At the r²SCAN level, Mo1 N3 W2 (Amm2, No. 38) shows a unit cell volume of 122.6 Å³ and a number of atoms in the cell of 12.